Sc₃HoSe (Pbcm, orthorhombic) was studied in r2SCAN (remark: 4f moments left out; the magnetic order is undecided), where its magnetic moment equals 0.00 μB per formula unit.
defect chalcopyrite zinc indium telluride was studied in HSE06, where its net magnetic moment equals 0.00 μB per formula unit.